{"formula": "BaLa2O4", "sg": "R-3m", "case": "ion: O, by: vacancy, directions: 1", "xc": "r²SCAN+U (on a learned potential's structures, which DFT didn't relax again where its forces were small, with any size correction from that potential's own relaxations)", "migration energy for vacancy-mediated O diffusion along the most favorable pathway [eV]": 0.70}
{"formula": "SrAg2GeS4", "sg": "I222", "case": "holes", "xc": "HSE06 with spin–orbit coupling", "peak τ-scaled power factor σS²/τ at 300 K [×10¹⁰ W/(m K² s)]": 3.0, "peak τ-scaled power factor σS²/τ at 600 K [×10¹⁰ W/(m K² s)]": 8.1, "peak τ-scaled power factor σS²/τ at 900 K [×10¹⁰ W/(m K² s)]": 14}
{"formula": "LaAgAs2(010) slab", "sg": "Pbcm", "case": "half a layer of Ag termination above 2 As", "xc": "DFT-r2SCAN", "mean tensile surface stress (τ11 + τ22)/2 [N/m]": 0.1}
{"formula": "In2Sn7", "sg": "P-31m", "xc": "DFT-PBEsol", "volume [Å3/atom]": 26.4}
{"formula": "Hf2SnSb3", "sg": "P-4m2", "case": "(100) plane strained biaxially by +1.5%", "xc": "DFT-HSE06", "remark": "without LO-TO splitting", "highest-frequency Γ mode without LO–TO splitting [cm-1]": 197}
{"formula": "Ag3Au7Sn2", "sg": "P2/m", "xc": "DFT-r2SCAN", "DOS at EF [per eV per atom]": 0.34}
{"formula": "Y4In3Ga", "sg": "Pmm2", "xc": "DFT-r2SCAN", "K0 [GPa]": 64}
{"formula": "PbAcInCl6", "sg": "P42nm", "xc": "r²SCAN+rVV10", "Vzz(Pb) [×10²¹ V/m²]": 4.73, "ηQ(Pb)": 0.98, "Vzz(In) [×10²¹ V/m²]": 1.83, "ηQ(In)": 0.27, "magnitude of the In quadrupole coupling constant [MHz]": 34.1, "position of the highest-frequency peak in the indium NQR spectrum [MHz]": 5.65}
{"formula": "MgZn2O3", "sg": "Pmn21", "case": "neutral Mg vacancy, 48-atom cell, from the pure elements", "xc": "mBEEF", "remark": "doubtful: it includes the strain energy of another functional's geometry", "E_f [eV]": 8.66}
{"formula": "Cd3HgSTe3", "sg": "P3m1", "xc": "DFT-PBEsol", "K0 [GPa]": 44}
{"formula": "Pd3Cu", "sg": "Pm-3m", "xc": "DFT-r2SCAN", "Pd 4d contribution to N(EF) in states per eV per Pd atom": 1.26, "Cu 3d contribution to N(EF) in states per eV per Cu atom": 0.14}
{"formula": "CuGaTeS", "sg": "I212121", "case": "(110) surface, ending in CuGaTe2 over CuGaS2, from the bulk band edges", "xc": "DFT-r2SCAN", "valence band maximum below the vacuum level [eV]": 4.98}
{"formula": "La2OS2", "sg": "P4/nmm", "xc": "TASK", "reciprocal of the direction-averaged inverse hole effective mass [m_e]": 1.372}
{"formula": "Zn3Se2Te", "sg": "Imm2", "xc": "rSCAN", "remark": "doubtful: it includes the strain energy of another functional's geometry", "E_f [eV per atom]": -0.74}
{"formula": "Pnma Pd3B(010) on P63mc AlN(11-20)", "xc": "r²SCAN+rVV10 with HSE06 band edges", "remark": "this method failed a lab check: a barrier's change between two metals on one substrate", "n-SBH [eV]": 3.17, "p-SBH [eV]": 2.48}
{"formula": "NaFeTi3O8", "sg": "Cm", "xc": "r²SCAN+U", "volume [Å3/atom]": 11.2}
{"formula": "La6Zn5Ga", "sg": "Cmmm", "xc": "DFT-r2SCAN", "(ρλ)_max (worst transport axis) [×10⁻¹⁶ Ω m²]": 16.9}
{"formula": "PbHfSi2O7", "sg": "C2", "xc": "DFT-r2SCAN", "E_f [eV per atom]": -2.92}
{"formula": "BaCaTe4", "sg": "P4/nbm", "xc": "r²SCAN with spin–orbit coupling", "remark": "The undoped crystal's own electrons and holes change the coefficient by 10 μV/K or more up to 10¹⁹ per cm³ at 600 K and up to 10¹⁹ at 900 K, and the second set's often at heavier doping and lower temperature too. Those values, of which some even have their sign reversed, hang on the gap, and on giving electrons and holes the same relaxation time. r2SCAN usually makes a gap too narrow. HSE06 gives these bands a gap of 0.80 eV", "intrinsic S at 300 K [μV/K]": 26, "intrinsic S at 600 K [μV/K]": -11, "intrinsic S at 900 K [μV/K]": -24}
{"formula": "LiCuGa2Se2S2", "sg": "C2", "xc": "DFT-PBEsol", "lowest zone-center optical phonon frequency (negative if imaginary) [cm-1]": 70.78}
{"formula": "BiSn3Te6", "sg": "P21/m", "xc": "r²SCAN+rVV10", "plasma frequency [eV]": 1.56, "Fermi-surface rms average of vF [×10⁵ m/s]": 3.68, "product of resistivity and mean free path [×10⁻¹⁶ Ω m²]": 77.9, "ħω_p,min [eV]": 1.01, "largest intraband plasma frequency [eV]": 2.25, "ρλ product along the best axis [×10⁻¹⁶ Ω m²]": 39.3}
{"formula": "BaIn2GaSn", "sg": "Imm2", "xc": "DFT-r2SCAN", "imaginary dielectric function ε2 (interband only) at 0.5 eV": 34, "imaginary dielectric function ε2 (interband only) at 0.75 eV": 29, "imaginary dielectric function ε2 (interband only) at 1 eV": 26, "imaginary dielectric function ε2 (interband only) at 1.25 eV": 25, "imaginary dielectric function ε2 (interband only) at 1.5 eV": 25, "imaginary dielectric function ε2 (interband only) at 2 eV": 26}
{"formula": "Co5InGa4", "sg": "P4/mmm", "xc": "DFT-r2SCAN", "remark": "metallic, and in good metals electrons carry most of the heat", "Pugh's ratio B/G": 1.79, "longitudinal sound velocity [km s⁻¹]": 5.47, "transverse acoustic velocity [km s⁻¹]": 3.09, "mean sound velocity vm [km s⁻¹]": 3.44, "Debye temperature (ΘD) [K]": 443, "minimum lattice thermal conductivity [W m-1 K-1]": 1.2}
{"formula": "Pd(001) bonded to delafossite-type PdCoO2(01−12)", "xc": "r²SCAN+rVV10", "work of interfacial separation per unit area [J/m2]": 2.23, "metal–substrate work of adhesion Wa (not exceeding 2σ_metal) [J/m2]": 2.23, "wetting angle θ [degrees]": 86, "vertical distance across the interface [Å]": 1.81}
{"formula": "Pt2Te3(0001) slab", "sg": "R-3m", "case": "Te termination above Pt, Te, Te and Pt", "xc": "r²SCAN+rVV10", "cleavage energy [meV/Å^2]": 31.7, "mean tensile surface stress (τ11 + τ22)/2 [N/m]": 1.1}
{"formula": "TlCrBr4", "sg": "C2/c", "xc": "r²SCAN+U+rVV10", "Curie transition temperature [K]": 17, "mean-field ordering temperature [K]": 52, "Weiss temperature θW [K]": 52, "spin-wave bandwidth [meV]": 18, "Dsw [meV Å²]": 13, "exchange stiffness A [pJ/m]": 0.09}
{"formula": "Cd5ZnS4Se2", "sg": "Pmm2", "xc": "DFT-r2SCAN", "unit cell dimension a [Å]": 4.138, "length of lattice vector b [Å]": 12.52, "length of lattice vector c [Å]": 5.892, "density ρ [g/cm3]": 4.973, "⟨dNN⟩ [Å]": 2.504}
{"formula": "GdHgSbO", "sg": "P4/nmm", "xc": "DFT-r2SCAN", "calculated band gap in the presence of spin-orbit coupling [eV]": 0.00}
{"formula": "Ca2InSn3", "sg": "Cmmm", "xc": "DFT-r2SCAN", "number of 5p electrons per tin atom in filled states": 3.0, "centre of gravity of the occupied Sn 5p states with respect to the Fermi energy [eV]": -2.30}
{"formula": "zinc-blende indium phosphide", "case": "defect pair of a vacant P site and S replacing P", "xc": "DFT-r2SCAN", "binding energy of the complex (S_P^{•} + Va_P^{•} ⇌ (S_P–Va_P)^{••}, isolated defects minus complex) [eV]": -0.09}
{"formula": "Bi2MgF12", "sg": "P-1", "case": "electrons", "xc": "HSE06 with spin–orbit coupling", "peak τ-scaled power factor σS²/τ at 300 K [×10¹⁰ W/(m K² s)]": 3.8, "peak τ-scaled power factor σS²/τ at 600 K [×10¹⁰ W/(m K² s)]": 10, "peak τ-scaled power factor σS²/τ at 900 K [×10¹⁰ W/(m K² s)]": 16}
{"formula": "Ca2Bi2O7(10-1) slab", "sg": "C2/c", "xc": "DFT-r2SCAN", "remark": "may be polar", "surface formation energy [J/m2]": 1.00}